DFT results

Ti6ON2 [P42/mnm], (112) face
functional: r2SCAN+rVV10
surface energy: 2.73 J/m²